| compound | space group | method | result |
|---|---|---|---|
| manganese nickel silicide (MnNiSi4) | P4/mmm, tetragonal | DFT-r2SCAN | volume of the conventional unit cell (Z = 1) 76.80 Å³ |
| Cu4NiO8Rh2Sn | P2/m, monoclinic | r2SCAN+U | cell volume 190.7 Å³; number of formula units Z 1; volume per atom 11.92 Å³ |
| SiGe | I-4m2 | MACE-MPA-0 (machine-learned potential) | cell volume V 260.6 Å³; number of formula units Z 6 |
| LiHgPS4 | I-4 | AM05 | volume of the unit cell (14 atoms) 331.2 Å³ |
| strontium gold oxide (SrAuO2) | C2/m, monoclinic | PET-OMAD-S (machine-learned potential) | volume of the conventional unit cell 247.0 Å³; number of atoms in the cell 16; volume per atom 15.44 Å³ |
| Ag3In2(PO4)3 | Ia-3d | DFT-HSE06 | conventional cell volume (Z = 8) 1928 Å³ |
| strontium zirconium fluoride (SrZrF6) | P42/m, tetragonal | DFT-r2SCAN | cell volume V 242.7 Å³; number of formula units Z 2; volume per atom 15.17 Å³ |
| titanium vanadium silicide (TiVSi2) | Cmmm, orthorhombic | RPBE | unit cell volume (Z = 2) 112.6 Å³ |
| magnesium platinum silicide (Mg2PtSi) | P63/mmc, hexagonal | r2SCAN+rVV10 | cell volume (Z = 2) 133.4 Å³ |
| cesium copper chloride (Cs2CuCl4) | Pnma, orthorhombic | DFT-r2SCAN | unit-cell volume (Z = 4) 926.2 Å³ |
| hafnium zirconium titanium oxide (HfZrTi2O8) | I-4m2, tetragonal | DFT-PBE | volume of the unit cell 298.7 Å³; number of formula units Z 2 |
| magnesium zinc oxide (MgZn5O6) | C222, orthorhombic | DFT-r2SCAN | volume of the unit cell 284.5 Å³; number of formula units Z 2 |